{"formula": "RuTaLiSi", "sg": "F-43m, cubic", "xc": "r²SCAN0", "unit cell volume (16 atoms) [Å³]": 212.9, "volume per atom [Å³]": 13.31}
{"formula": "TiGe2O6", "sg": "C2, monoclinic", "xc": "LDA", "unit cell volume (Z = 2) [Å³]": 251.7}
{"formula": "Au4SrCa", "sg": "C2/m, monoclinic", "xc": "HSE06", "unit cell volume [Å³]": 294.0, "number of formula units Z": 2}
{"formula": "Pt5ScAs", "sg": "P4/mmm, tetragonal", "xc": "MACE-MPA-0 (machine-learned potential)", "unit cell volume [Å³]": 115.5, "number of formula units Z": 1}
{"formula": "Ni6Mn11Pr5", "sg": "Cmmm, orthorhombic", "xc": "PBE", "unit cell volume (Z = 2) [Å³]": 781.9}
{"formula": "AmP", "sg": "Fm-3m, cubic", "xc": "HSE06", "unit cell volume [Å³]": 194.9, "number of formula units Z": 4, "volume per atom [Å³]": 24.37}
{"formula": "Cu3Te2", "sg": "P-3m1, trigonal", "xc": "r2SCAN", "unit cell volume (Z = 1) [Å³]": 97.65}
{"formula": "wurtzite BeSe", "xc": "PBEsol", "unit cell volume [Å³]": 67.76, "number of atoms in the cell": 4}
{"formula": "CoScC2", "sg": "Amm2, orthorhombic", "xc": "MACE-MPA-0 (machine-learned potential)", "unit cell volume [Å³]": 84.18, "number of formula units Z": 2}
{"formula": "SnF4", "sg": "I4/mmm", "xc": "B3LYP", "unit cell volume [Å³]": 144.6, "number of atoms in the cell": 10, "volume per atom [Å³]": 14.46}
{"formula": "ZrSe2", "sg": "R3m", "xc": "r²SCAN+D3(BJ)", "unit cell volume (hexagonal axes) [Å³]": 229.1, "number of formula units Z": 3}
{"formula": "AgSr2O2Br", "sg": "R-3m, rhombohedral", "xc": "PBEsol", "unit cell volume (hexagonal axes, 18 atoms) [Å³]": 408.1}
{"formula": "AgCoO2", "sg": "P63/mmc", "xc": "PBE", "unit cell volume (16 atoms) [Å³]": 179.8, "volume per atom [Å³]": 11.23}
{"formula": "IrLi", "sg": "P6_3/mmc, hexagonal", "xc": "r2SCAN", "unit cell volume [Å³]": 53.04, "number of formula units Z": 2}
{"formula": "Ru2VZr", "sg": "P4/mmm, tetragonal", "xc": "MACE-MPA-0 (machine-learned potential)", "unit cell volume (4 atoms) [Å³]": 62.61}
{"formula": "FeNiF6", "sg": "C2/c, monoclinic", "xc": "r²SCAN+U", "unit cell volume (32 atoms) [Å³]": 517.1}